MgNi3F8 in R-3m | r2SCAN+U+rVV10 | ΔH_f -2.58 eV/atom
Cs4SrCaMg2Bi4 in P1 | r²SCAN | computed bandgap 1.09 eV
Ti3Nb in I4/mmm | r²SCAN | ε″ (interband, 3 eV) 18 | ε″ (interband, 5 eV) 8.3
K2NpTe3 in C2/m | r2SCAN+rVV10 | maximum spin moment within an atomic sphere 3.30 Bohr magnetons
Ba6Sc2W3O18 in R-3m, at 300 K | r²SCAN | 50% quantile of the κ_L-weighted phonon frequency distribution 55 1/cm | 90% quantile of the κ_L-weighted phonon frequency distribution 256 1/cm
MnSeO4 in Pnma | r2SCAN+U | frequency-pressure slope of the highest phonon mode 4.6 cm-1/GPa | −d ln ω_max/d ln V 0.29 | smallest Gruneisen parameter of phonon modes at 50 cm-1 and above -1.2 | bulk modulus 58 GPa
BaSr2Mg3O6 in C2, +4.5% shear strain between [100] and [010] | EV93 | hole effective mass (harmonic mean over directions) 3.039 m0
Cs3Sb2Br6Cl3 in P-3m1 | HSE | computed bandgap 2.55 eV
hexagonal Ge2Bi2Te5, neutral tellurium vacancy (next to 3 Ge), 36-atom cell, from the pure elements | MS2 (remark: doubtful: it includes the strain energy of another functional's geometry) | E_form 1.96 eV
ordered In0.5Al0.5P in P-4m2, indium vacancy | HSE | transition level ε(+3/+1) measured from the VBM 0.64 eV | transition level ε(+3/+1) measured down from the CBM 1.63 eV | transition level ε(+1/-2) measured from the VBM 1.08 eV | transition level ε(+1/-2) measured down from the CBM 1.19 eV | transition level ε(-2/-3) measured from the VBM 1.41 eV | transition level ε(-2/-3) measured down from the CBM 0.86 eV
MnOF in Imma | r2SCAN+U | ΔE_hull 36 meV per atom | theoretical density 3.99 g/cc
Ba2MoO5 in I4mm | r²SCAN | NLO coefficient d_powder 1.35 pm/V | maximum second-order NLO coefficient d for co-polarized fundamental and SH waves 2.01 pm/V | nonlinear optical Miller delta δ_M 0.094 pm/V
orthorhombic BaSi2, valence-band holes | HSE06 with spin–orbit coupling | Seebeck coefficient α for a doping density of 1e+18/cm³ at 600 K 593 μV/K | Seebeck coefficient α for a doping density of 1e+19/cm³ at 600 K 396 μV/K | Seebeck coefficient α for a doping density of 1e+20/cm³ at 600 K 213 μV/K | Seebeck coefficient α for a doping density of 1e+21/cm³ at 600 K 79 μV/K
Hf3ZrCo in Cmmm | r²SCAN | average Bader volume of Hf 20.0 Å3 | average Bader volume of Zr 20.1 Å3 | average Bader volume of Co 20.2 Å3
Cs3RbNp2Te6 in C2/m | r2SCAN+rVV10 | band center ε_5f − E_VBM of occupied Np states -1.08 eV | per-atom electron population of the occupied Te(5s) states 1.7 | band center ε_5s − E_VBM of occupied Te states -9.94 eV | per-atom electron population of the occupied Te(5p) states 4.7 | band center ε_5p − E_VBM of occupied Te states -1.37 eV
KHgF3(110) (Pm-3m)/ZrO2(110) (Fm-3m) heterointerface | r2SCAN+rVV10 with HSE06 band edges | valence-band offset (KHgF3 minus ZrO2) 0.39 eV | conduction-band offset (KHgF3 minus ZrO2) -2.44 eV
La3Au3Bi4 (100) in I-43d, outermost layer LaAu, subsurface 2 Bi | r2SCAN+rVV10 | E_vac − E_F 3.65 eV
Co4Pd12S7 in I-43m, double counting: fixed, bands: pbesol, kelvin: 600 | PBEsol+DMFT at 600 K with a fixed double counting, paramagnetic | energy gap from paramagnetic DMFT 0.0 eV | DMFT quasiparticle mass enhancement m*/m_b 1.58 | DMFT Sommerfeld coefficient per mole of formula units 96.0 mJ/(mol K²) | maximum single-axis long-lived local moment of the paramagnetic phase from DMFT 0.66 Bohr magnetons | largest equal-time local moment along one axis in DMFT 1.61 Bohr magnetons
NaBiCd2Cl8 in P2/m | r2SCAN+rVV10 | V_zz(Na) -0.145 ×10²¹ V/m² | EFG asymmetry parameter η at the Na site 0.06 | Na NQCC (absolute value) 0.366 MHz | frequency of the uppermost Na NQR line 0.183 MHz | V_zz(Bi) 14.7 ×10²¹ V/m² | EFG asymmetry parameter η at the Bi site 0.18
ErCu2Ga2 in I4/mmm | r2SCAN, from the optical spectrum | conduction-electron plasma energy 6.46 eV
CsCl-type IrGa, no spin | r²SCAN | theoretical density 15.69 g/cc | E_coh 5.41 eV/atom | density of states at the Fermi level 0.256 per eV per atom
sarcopside-type Ni3(PO4)2 in P2_1/c, neutral nickel vacancy, site 2a at 0 0 0, Ni-rich | r2SCAN+U | change in net magnetic moment -4 Bohr magnetons
BaMgAu, slab cut parallel to the (101) plane, about 12 Å thick (on the ordered crystal's own axes), with Cu for the outermost Au | HSE | electronic density of states near the Fermi level (within about 0.2 eV) 0.594 states/eV per atom
Sc9Te2 (021) in Cmc2_1, outermost layer 2 Sc, subsurface 2 Sc and, on the other side, outermost layer Sc, subsurface Sc and 3 Sc | r²SCAN | avg. surface energy γ_s 1.08 J/m2 | average isotropic surface stress (positive = tensile) 0.8 N/m